Q: What does DFT-r2SCAN give for hexagonal FeGe (P6/mmm, #191)?
A: The shear modulus is 66 GPa and the Young's modulus is 165 GPa.

Task: estimate the DFT-r2SCAN result for Au3Ba2In4Zn (P-4m2, #115).
Answer: volume 26.2 Å³/atom

Task: estimate the DFT-r2SCAN result for Ba2Ga16Pt9 (Immm, #71).
Answer: nearest neighbours (Pt–Ga) 2.50 Å and nearest neighbours (Ba–Ga) 3.32 Å

Q: What does optPBE-vdW give for 3R-MoS2 (R3m, #160) (under 1 GPa)?
A: The lowest optical phonon at the zone centre (negative if imaginary) is 275.9 cm⁻¹.

Task: estimate the DFT-HSE06 result for AgAl2Se4 (I-4, #82).
Answer: sizes of the largest moments within atomic spheres (Ag) 0.15 μB and sizes of the largest moments within atomic spheres (Se) 0.12 μB

Q: What does DFT-r2SCAN give for InRu5Y6 (Cmmm, #65)?
A: The colour CIELAB (L*) is 73, the colour CIELAB (a*) is 7, the colour CIELAB (b*) is 8 and the colour CIELAB (C*) is 10.

Q: What does PBEsol on HSE06 bands + spin-orbit coupling give for MgSSeZn (Pmm2, #25) (remark: doubtful)?
A: The electron mobility at 300 K (mean over directions) is 339.3 cm²/(V s), the electron mobility at 300 K (in the strained plane, on average) is 337.9 cm²/(V s), the electron mobility at 300 K (normal to the strained plane) is 342.0 cm²/(V s), the hole mobility at 300 K (mean over directions) is 32.06 cm²/(V s), the hole mobility at 300 K (in the strained plane, on average) is 36.98 cm²/(V s) and the hole mobility at 300 K (normal to the strained plane) is 22.22 cm²/(V s).

Q: What does DFT-PBEsol give for GaSn (C2/m, #12)?
A: The density is 6.881 g/cm³, the mean distance to the nearest neighbour is 3.032 Å, the lattice constant a is 5.748 Å, the lattice constant b is 3.203 Å, the lattice constant c is 5.419 Å and the β of the conventional cell is 114.3 °.

Q: What does DFT-r2SCAN give for Fe4Ni5Pt (C2/m)?
A: The sizes of spin moments (with spin-orbit coupling, Ni) is 0.82 μB, the sizes of spin moments (with spin-orbit coupling, Pt) is 0.37 μB and the net spin moment (with spin-orbit coupling) is 15.89 μB per formula unit.

Task: estimate the r²SCAN shifted to the HSE06 gap result for monoclinic MoO6Y2.
Answer: onset of direct absorption at 1 per μm 4.03 eV, calculated onset above band gap 0.60 eV, onset of direct absorption at 10 per μm 4.38 eV, direct absorption at 589 nm 0.00 per μm and efficiency of an ideal solar cell 0.5 μm thick by direct absorption 0.2 %

Q: What does DFT-r2SCAN give for As4Ca2Li4Th (Immm, #71)?
A: The hole mass (along b) is 0.23 m_e, the hole mass (along a) is 0.39 m_e and the hole mass (along c) is 2.0 m_e.

Q: What does r²SCAN+U and HSE06 give for MnO6Sm2Ti (P2_1/c, #14)?
A: The static permittivity is 27.1.

Task: estimate the r²SCAN+rVV10 result for the (001) face of C30H10O2N10S12 (P-1, #2).
Answer: surface ionization energy 5.95 eV

Q: What does r²SCAN with HSE06 band edges give for a missing F atom in α-AlF6Li3 (Wyckoff 4a (0.03, 0.1, 0.64), at the chemical potential limit that most favors the defect)?
A: The formation energy with Fermi level at valence band top (charge +1) is -5.52 eV, the formation energy with Fermi level at valence band top (charge 0) is 2.00 eV and the formation energy with Fermi level at valence band top (charge -1) is 10.43 eV.

Task: estimate the DFT-r2SCAN result for Mn2Sc3Si3 (Cmcm, #63).
Answer: electrons per atom (filled shells, Sc 3d) 1.9, band centre from the Fermi level (filled shells, Sc 3d) -1.84 eV, electrons per atom (filled shells, Mn 3d) 5.7, band centre from the Fermi level (filled shells, Mn 3d) -2.71 eV, electrons per atom (filled shells, Si 3p) 3.4 and band centre from the Fermi level (filled shells, Si 3p) -2.98 eV

Q: What does DFT-r2SCAN give for Pb2UTeO8 (P21/c)?
A: The rms displacement along one axis at 0 K (Pb) is 0.036 Å, the rms displacement along one axis at 0 K (U) is 0.026 Å, the rms displacement along one axis at 0 K (Te) is 0.029 Å and the rms displacement along one axis at 0 K (O) is 0.060 Å.

Q: What does DFT (r²SCAN) give for AgF6Ti (P-1, #2) (start: r²SCAN)?
A: The band gap of the r2SCAN run from which G0W0 starts is 1.07 eV.

Q: What does r²SCAN + spin-orbit coupling give for MgNi14V (P4/mmm, #123)?
A: The orbital moments (spins along c, V) is -0.014 μB and the orbital moments (spins along a, V) is -0.008 μB.

In experiments on Ga5O12Y3 (Ia-3d), the bulk modulus is 175 GPa (garnet, single crystal, from measured elastic constants, Brillouin scattering).
Q: What does PET-OMat, Reuss's bound at 300 K, on a structure that the potential relaxed and DFT didn't give for yttrium gallium garnet (Ga5O12Y3)?
A: The bulk modulus is 146 GPa.

Q: What does DFT-r2SCAN give for Ho6O12Po (R-3, #148) (remark: 4f moments left out)?
A: The net moment is 0.00 μB/atom.

Task: estimate the r²SCAN+U result for CeCo3F12Na2 (R-3m, #166).
Answer: other spins edge below the valence band top 0.08 eV and other spins edge above the conduction band bottom 0.00 eV

Task: estimate the DFT-r2SCAN result for GaSn2Y8 (C2/m, #12).
Answer: field gradient Vzz (Ga) 3.22 ×10²¹ V/m², field gradient's asymmetry (Ga) 0.35, quadrupole coupling size (Ga) 13.3 MHz, highest NQR line (Ga) 6.80 MHz, field gradient Vzz (Sn) 7.80 ×10²¹ V/m² and field gradient's asymmetry (Sn) 0.40

Q: What does DFT-r2SCAN give for Ge7S5SeTe (R3m) (remark: doubtful: it relaxed to a cell whose proportions differ from the given one's by over 8%)?
A: The calculated smallest direct gap is 0.744 eV.

Q: What does DFT-r2SCAN give for Ga7Mn5Zr (Imm2, #44)?
A: The electrons per atom (filled shells, Zr 4d) is 3.1, the band centre from the Fermi level (filled shells, Zr 4d) is -2.26 eV, the electrons per atom (filled shells, Mn 3d) is 5.8, the band centre from the Fermi level (filled shells, Mn 3d) is -2.50 eV, the electrons per atom (filled shells, Ga 4s) is 1.2 and the band centre from the Fermi level (filled shells, Ga 4s) is -6.77 eV.

Q: What does DFT-r2SCAN give for Ca2NiGa2 (C2/m)?
A: The energy of formation is -0.46 eV/atom.

Q: What does DFT-HSE06 give for a missing In atom adjacent to a substitutional Te impurity at the As site in CuAu-type In0.5Ga0.5As (alloy with ordered site occupancy) (remark: v_In can rearrange into a lower defect)?
A: The binding energy (positive if they attract) (Fermi level at the valence band's top) is 0.78 eV, the binding energy (positive if they attract) (Fermi level at mid-gap) is 0.95 eV, the binding energy (positive if they attract) (Fermi level at the conduction band's bottom) is 1.28 eV and the binding energy (positive if they attract) (between neutral defects) is 1.41 eV.

Q: What does DFT-r2SCAN give for the (11-2) face of Ir2O12Y5 (C2/m, #12) (O termination above IrO4, from the bulk band edges)?
A: The surface electron affinity is 4.44 eV.

Task: estimate the DFT-r2SCAN result for AuCu6Ge (P-6m2, #187).
Answer: resistivity times mean free path along worst axis 13.6 ×10⁻¹⁶ Ω m²

Task: estimate the DFT-r2SCAN result for Al5AuS8 (F-43m, #216) (at T = 600 K).
Answer: frequency below which heat is carried (50%) 129 cm-1 and frequency below which heat is carried (90%) 241 cm-1

Task: estimate the DFT-r2SCAN result for NPt2Zr4 (Fd-3m, #227).
Answer: nearest neighbours (Zr–N) 2.33 Å and nearest neighbours (Zr–Pt) 2.77 Å

Q: What does HSE06 + spin-orbit coupling give for holes in Sn3SeS3 (P21/m)?
A: The Seebeck coefficient at 600 K (doping 1e+18 per cm³) is 70 μV/K, the Seebeck coefficient at 600 K (doping 1e+19 per cm³) is 213 μV/K, the Seebeck coefficient at 600 K (doping 1e+20 per cm³) is 111 μV/K and the Seebeck coefficient at 600 K (doping 1e+21 per cm³) is 18 μV/K.

Task: estimate the r²SCAN+rVV10 result for BaIn2Te2S2 (Cccm).
Answer: bulk modulus 29 GPa